Simulation summary

formula & space group & case & functional & remark & result & measured \\
\hline
KBaI3 & Cmcm & - & r2SCAN+rVV10 & - & mean Bader basin volume (K) 23.8 Å³; mean Bader basin volume (Ba) 29.3 Å³; mean Bader basin volume (I) 59.5 Å³ & - \\
tetragonal Mg$_4$RhCu & I422, No. 97 & - & r²SCAN & - & electrons per atom (filled shells, Rh 4d) 9.0; band centre from the Fermi level (filled shells, Rh 4d) -2.23 eV; electrons per atom (filled shells, Cu 3d) 9.8; band centre from the Fermi level (filled shells, Cu 3d) -3.25 eV & - \\
rhombohedral NaTmS$_2$ (10$\bar{1}$4) grown on cubic GaAs (110), lattice match 2 & - & - & r2SCAN+rVV10 with HSE06 band edges & 4f levels left out & valence offset (film less substrate) -1.56 eV; conduction offset (film less substrate) 0.302 eV & - \\
orthorhombic ordered Si$_{0.5}$Sn$_{0.5}$ & Fmmm, No. 69 & neutral Li$_\text{i}$, simulation box of 48 atoms & optB86b-vdW & - & density of states within about 0.4 eV of the Fermi level 0.198 states/eV per atom & - \\
tetragonal Ta$_2$Au & P4/nmm, No. 129 & - & PBEsol & - & density of states within about 0.2 eV of the Fermi level 0.696 states/eV per atom & - \\
chalcopyrite CdSnAs2 & I-42d & on the r2SCAN+rVV10 structure & HLE17 & - & calculated band gap 0.00 eV & band gap 0.26 eV (chalcopyrite) \\
glassy TaO (atomic ratio Ta:O = 28.6:71.4) & - & Re$_\text{Ta}$, average over sites & HSE06 & this method failed its lab check; a learned potential made the glass & effective correlation energy U (charge +1) 0.48 eV; effective correlation energy U (charge 0) 0.68 eV; effective correlation energy U (charge -1) 0.75 eV & - \\
rhombohedral La$_3$PdO$_6$ & R$\bar{3}$, No. 148 & T/K = 300 & r²SCAN & - & lattice thermal conductivity within one 100 nm grain (a) 3.3 W/(m K); lattice thermal conductivity within one 100 nm grain (b) 3.3 W/(m K); lattice thermal conductivity within one 100 nm grain (c) 2.6 W/(m K) & - \\
monoclinic C$_{18}$H$_{15}$N$_3$O & P2$_1$, No. 4 & - & r2SCAN+rVV10 & - & distance to the next valence band 0.07 eV & - \\
K2Hg2CdSe4 & C2/m & - & r2SCAN+rVV10 & - & energy above hull 45 meV/atom; cohesive energy 2.47 eV/atom; density 6.03 g/cm³; formation energy with spin-orbit coupling -0.762 eV/atom & - \\
orthorhombic Ti$_2$NbB$_4$ & Immm, No. 71 & - & PBEsol & - & formation energy -0.95 eV/atom & - \\
YbPuO4 & R-3m & - & r2SCAN+U & - & other spins edge below the valence band top 0.82 eV; other spins edge above the conduction band bottom 1.67 eV & - \\
monoclinic Ca(SCN)$_2$ & C2/c, No. 15 & N$_\text{i}$, assuming phase equilibrium with the bulk decomposition products & r2SCAN with HSE06 band edges & - & formation energy with Fermi level at valence band top (charge +2) 2.41 eV; formation energy with Fermi level at valence band top (charge +1) 2.30 eV; formation energy with Fermi level at valence band top (charge 0) 3.50 eV; formation energy with Fermi level at valence band top (charge -1) 5.79 eV; formation energy with Fermi level at valence band top (charge -2) 8.35 eV; formation energy with Fermi level at valence band top (charge -3) 12.21 eV & - \\
cubic W$_4$NiGaS$_8$ & F$\bar{4}$3m, No. 216 & - & HSE06 & - & calculated band gap 0.00 eV & - \\
monoclinic Li$_3$PdPu$_2$Se$_6$ & C2/m, No. 12 & - & r²SCAN & - & mean Bader charge (Li) 0.90 e; mean Bader charge (Pd) 0.36 e; mean Bader charge (Pu) 1.72 e; mean Bader charge (Se) -1.08 e & - \\
tetragonal CdGeAs$_2$ (100) grown on cubic CdS (100), lattice match 2 & - & - & r2SCAN+rVV10 with dielectric-dependent hybrid r2SCAN band edges & not checked against measurements & valence offset (film less substrate) 1.42 eV; conduction offset (film less substrate) -0.73 eV & - \\
tetragonal CuCd$_2$InS$_4$ & I$\bar{4}$2m, No. 121 & - & r²SCAN & - & electron density of states mass 0.12 m_e; effective density of conduction states at 300 K 1e+18 per cm³; distance to the next conduction band 2.06 eV; hole mass 1.3 m_e; hole density of states mass 1.6 m_e; effective density of valence states at 300 K 5.3e+19 per cm³ & - \\
CuNiTe4 & C2/m & - & r²SCAN & - & nearest neighbours (Cu–Te) 2.57 Å; nearest neighbours (Ni–Te) 2.57 Å & - \\
rhombohedral Sr$_2$MnPdO$_6$ & R$\bar{3}$, No. 148 & - & r2SCAN+U & - & gap slope with pressure 9.0 meV/GPa; calculated gap slope with log volume -1.47 eV; calculated least direct gap slope with log volume -1.50 eV; log moment slope with log volume 0.99; hydrostatic bulk modulus 164 GPa & - \\
orthorhombic InPb$_2$I$_5$ & Fmmm, No. 69 & Zn$_\text{In}$, 1 of 4 replaced & HSE06 & - & lattice constant a 12.64 Å; lattice constant b 12.60 Å; lattice constant c 15.59 Å; mean distance from the doped site to its 10 nearest neighbours 3.727 Å; change in volume per atom -0.586 % & - \\
NbV5Fe2 & I4/mmm & - & MACE-MPA-0 (machine-learned potential) & - & transverse speed of sound in a polycrystal 3.100 km/s; elastic Debye temperature 436.4 K & - \\
monoclinic ordered Al$_{0.5}$In$_{1.5}$SiS & C2, No. 5 & - & HSE06 & - & volume 25.7 Å³/atom & - \\
Ca2BN2Br & R-3m & - & r²SCAN & - & energy above hull 0.0 meV/atom; cohesive energy 5.19 eV/atom; density 2.97 g/cm³ & - \\
largely disordered AlCd/amorphous ZrO$_2$, interfacial oxygen 7 nm⁻² & - & - & r2SCAN with HSE06 band edges & a learned potential made the glass; doubtful & hole barrier 4.02 eV & - \\
hexagonal Co$_4$OsPt$_3$ & P$\bar{6}$m2, No. 187 & - & r²SCAN & - & calculated band gap 0.00 eV & - \\
rhombohedral YCo$_2$NiGa$_4$ & R$\bar{3}$m, No. 166 & - & r2SCAN+rVV10 & - & calculated band gap 0.00 eV & - \\
orthorhombic Ti$_3$Rh$_6$SnGe$_2$ & Immm, No. 71 & - & PBEsol & - & volume 14.3 Å³/atom & - \\
monoclinic Nb$_2$CuSi$_2$ & C2/m, No. 12 & - & r²SCAN & - & volume 14.5 Å³/atom & - \\
monoclinic PdAg$_2$Au$_2$ & C2/m, No. 12 & - & r²SCAN & - & bulk modulus 138 GPa & - \\
trigonal Ti$_{11}$SnO$_{24}$ & P$\bar{3}$1m, No. 162 & - & HSE06 & - & calculated band gap 3.57 eV & - \\
tetragonal Ba$_4$SbTe$_2$Br & I4/mmm, No. 139 & - & HSE06 & - & calculated band gap 1.25 eV & - \\
amorphous Fe67Co18Nb8P7 & - & - & r²SCAN & a learned potential made the glass & harmonic heat capacity (500 K) 0.419 J/(g K); harmonic heat capacity (600 K) 0.423 J/(g K) & - \\